formula; symmetry; method; result
C7H12N2O6; P21; r²SCAN+rVV10; "average C Bader charge 0.76 e; average H Bader charge 0.39 e; average O Bader charge -1.25 e; average N Bader charge -1.26 e"
Cr2Os3Ir3; Pm, monoclinic; r²SCAN; "average Cr Bader charge 1.02 e; average Os Bader charge -0.14 e; average Ir Bader charge -0.54 e"
TaCu4Zn5; P4/mmm, tetragonal; r²SCAN; "average Ta Bader charge 0.55 e; average Cu Bader charge -0.18 e; average Zn Bader charge 0.03 e"
Mn2Rh3Ga; Cmmm, orthorhombic; r²SCAN; "average Mn Bader charge 0.84 e; average Rh Bader charge -0.75 e; average Ga Bader charge 0.57 e"
Sr2ZnSn2; C2/m, monoclinic; r²SCAN; "average Sr Bader charge 1.34 e; average Zn Bader charge -0.27 e; average Sn Bader charge -1.20 e"
RbAg3HfSe4; P-43m, cubic; r²SCAN+rVV10; "average Rb Bader charge 0.82 e; average Ag Bader charge 0.27 e; average Hf Bader charge 1.93 e; average Se Bader charge -0.89 e"
BaCo(CO3)F2; P63; r²SCAN+U; "average Ba Bader charge 1.73 e; average Co Bader charge 1.45 e; average C Bader charge 2.38 e; average O Bader charge -1.31 e; average F Bader charge -0.82 e"
La6Ru2RhPt; R3; r²SCAN; "average La Bader charge 1.14 e; average Ru Bader charge -1.71 e; average Rh Bader charge -1.67 e; average Pt Bader charge -1.73 e"
KGdPo2; R-3m, rhombohedral; r²SCAN+rVV10; "average K Bader charge 0.78 e; average Gd Bader charge 1.71 e; average Po Bader charge -1.24 e"
Mg2NiO3; P-3m1; r²SCAN+U; "average Mg Bader charge 1.75 e; average Ni Bader charge 1.28 e; average O Bader charge -1.59 e"
NiZrF6; R-3; r²SCAN+U; "average Ni Bader charge 1.55 e; average Zr Bader charge 2.91 e; average F Bader charge -0.74 e"
Mg3IrBi; Pmma, orthorhombic; r²SCAN; "average Mg Bader charge 1.51 e; average Ir Bader charge -3.13 e; average Bi Bader charge -1.40 e"
Rb2PuSnTe4; P2/m, monoclinic; r²SCAN+rVV10; "average Rb Bader charge 0.77 e; average Pu Bader charge 1.62 e; average Sn Bader charge 0.82 e; average Te Bader charge -1.00 e"
ScHf2Pd4Ge4; Immm, orthorhombic; r²SCAN; "average Sc Bader charge 1.58 e; average Hf Bader charge 1.70 e; average Pd Bader charge -0.74 e; average Ge Bader charge -0.50 e"
Fe2Pt; C2/m, monoclinic; r²SCAN; "average Fe Bader charge 0.53 e; average Pt Bader charge -1.05 e"
C11H19NO5; P21, monoclinic; r²SCAN+rVV10; "average C Bader charge 0.54 e; average H Bader charge 0.07 e; average O Bader charge -1.21 e; average N Bader charge -1.26 e"
Ho2Te4O11; C2/c, monoclinic; r²SCAN; "average Ho Bader charge 2.29 e; average Te Bader charge 2.36 e; average O Bader charge -1.27 e"
Sr6AsP2I3; C2/m, monoclinic; r²SCAN+rVV10; "average Sr Bader charge 1.45 e; average As Bader charge -2.02 e; average P Bader charge -2.05 e; average I Bader charge -0.86 e"
C6H4O4N2·2H2O; P-1, triclinic; r²SCAN+rVV10; "average C Bader charge 0.98 e; average H Bader charge 0.52 e; average O Bader charge -1.25 e; average N Bader charge -1.27 e"
CaRh2P2; I4/mmm, tetragonal; r²SCAN; "average Ca Bader charge 1.39 e; average Rh Bader charge -0.29 e; average P Bader charge -0.41 e"
TlIn5Se8; C2/m, monoclinic; r²SCAN+rVV10; "average Tl Bader charge 0.65 e; average In Bader charge 1.20 e; average Se Bader charge -0.83 e"
K2MnCl2F2; I4/mmm; r²SCAN+U; "average K Bader charge 0.87 e; average Mn Bader charge 1.57 e; average Cl Bader charge -0.80 e; average F Bader charge -0.85 e"
Mg3RhAg2; P4/mmm, tetragonal; r²SCAN; "average Mg Bader charge 1.56 e; average Rh Bader charge -2.00 e; average Ag Bader charge -1.34 e"
Cs2NaTlAs2; Ibam, orthorhombic; r²SCAN+rVV10; "average Cs Bader charge 0.69 e; average Na Bader charge 0.80 e; average Tl Bader charge 0.26 e; average As Bader charge -1.23 e"